crystal	functional	harmonic vibrational heat capacity per unit volume at 298 K calculated with r2SCAN [MJ/(m³·K)]
fluorite calcium fluoride	r2SCAN meta-GGA	2.69